{"formula": "amorphous (SiO₂)₀.₉₀₁(La₂O₃)₀.₀₉₉", "xc": "r²SCAN", "remark": "a learned potential made the glass", "static dielectric constant": 6.473}
{"formula": "Ca₃Ag₂F₈", "sg": "P2/m", "xc": "r²SCAN", "static dielectric constant": 6}
{"formula": "TaNbO4", "sg": "C2/m", "xc": "r²SCAN", "electrons per atom (filled shells, Ta 5d)": 2.4, "band centre from the valence band top (filled shells, Ta 5d) [eV]": -7.12, "electrons per atom (filled shells, Nb 4d)": 3.1, "band centre from the valence band top (filled shells, Nb 4d) [eV]": -3.83, "electrons per atom (filled shells, O 2p)": 4.9, "band centre from the valence band top (filled shells, O 2p) [eV]": -6.16}
{"formula": "Sr₅Ga₆O₁₄", "sg": "P2₁/c", "case": "Oᵢ center", "xc": "r2SCAN with HSE06 band edges", "transition level above valence band (+1/0) [eV]": 0.94, "transition level below conduction band (+1/0) [eV]": 3.82, "transition level above valence band (0/-2) [eV]": 2.66, "transition level below conduction band (0/-2) [eV]": 2.11}
{"formula": "C₁₂H₁₅N₅O₅", "sg": "P-1", "xc": "r2SCAN+rVV10", "mean Bader charge (C) [e]": 0.52, "mean Bader charge (H) [e]": 0.16, "mean Bader charge (O) [e]": -0.95, "mean Bader charge (N) [e]": -0.79}
{"formula": "TlSrCl₃", "sg": "Cmcm", "xc": "rev-vdW-DF2", "net magnetic moment [μB/atom]": 0.0}
{"formula": "CuGaAl", "sg": "P4₂/mmc", "xc": "r²SCAN", "plasma frequency [eV]": 8.22, "rms Fermi velocity [×10⁵ m/s]": 12.2, "resistivity times mean free path [×10⁻¹⁶ Ω m²]": 9.31, "lowest plasma frequency [eV]": 7.97, "highest plasma frequency [eV]": 8.35, "resistivity times mean free path along best axis [×10⁻¹⁶ Ω m²]": 9.00}
{"formula": "HfGa2", "sg": "I41/amd", "xc": "r²SCAN", "mean on site force constant (Hf) [N/m]": 179, "mean on site force constant (Ga) [N/m]": 109}
{"formula": "Ta₂WO₈", "sg": "Cm", "xc": "GGA-PBEsol", "reflectance at 589 nm [%]": 18.27, "refractive index at 589 nm": 2.492, "extinction coefficient at 589 nm": 0.046, "refractive index at 193 nm": 1.511, "extinction coefficient at 193 nm": 1.545}
{"formula": "NiRh₂Pt₆", "sg": "C2/m", "xc": "r²SCAN", "bulk modulus [GPa]": 248}
{"formula": "LaRu₂Zn₃", "sg": "P6/mmm", "xc": "GGA-PBEsol", "bulk modulus [GPa]": 127}
{"formula": "Ba3Al2Sn4", "sg": "C2/m", "xc": "r²SCAN", "volume [Å³/atom]": 32}
{"formula": "C10H11N3O2", "sg": "P-1", "xc": "r2SCAN+rVV10", "energy above hull [meV/atom]": 362, "cohesive energy [eV/atom]": 4.76, "density [g/cm³]": 1.42}
{"formula": "Nb₃W₂Mo₂", "sg": "R-3m", "xc": "optB86b-vdW", "density of states within about 0.2 eV of the Fermi level [states/eV per atom]": 0.525}
{"formula": "Ni₃ZnGaAl", "sg": "P4mm", "xc": "r²SCAN", "formation energy [eV/atom]": -0.4}
{"formula": "Ba₂SrCr₂MoO₉", "sg": "P6₃/mmc", "xc": "a learned potential, at 300 K with vibrations, on a structure that the potential relaxed and DFT didn't", "volume at 300 K with vibrations by a learned potential [Å³ per atom]": 12.77}